Calculated properties

compound, symmetry, system, functional, ⟨d⟩ from the doped site to its 9 NNs [Å], change in cell volume per atom [%]
Zr3Co2Ga4, P-6, "Ir substituting for Co (next to 3 Ga and 6 Zr), 1 in 6", DFT (r2SCAN), 2.705, 1.485